Q: What does r2SCAN+rVV10 give for P-1 HfZrO4(101) [baddeleyite (-101)] on P21/c As2Se3(010)?
A: The W_sep is 0.62 J m⁻², the minimum atom–atom distance between film and substrate is 1.87 Å and the interface dipole potential step ΔV is -0.67 eV.

Task: estimate the HSE06 result for Mg3MnO4 (space group #221).
Answer: ω_max(Γ) of the simulation cell 623.8 cm⁻¹ and maximum local spin moment 4.329 μ_B